We ran r2SCAN+rVV10 fit to orders, Monte Carlo on RuXeF$_{7}$ (P2$_{1}$/c) (transition: Néel) and found that its Néel temperature T$_{N}$ from a fit to the energies of magnetic orderings is 3.0 K.